{"formula": "amorphous Ge27S56Te17", "xc": "r2SCAN with HSE06's shift", "remark": "a learned potential made the glass", "refractive index (1550 nm)": 2.375}